Within DFT (PBEsol), tetragonal Fe$_{2}$PdB$_{2}$ (P4/mbm, tetragonal) (remark: another spin order may be lower) is found to have a net moment of 3.63 μB/formula unit.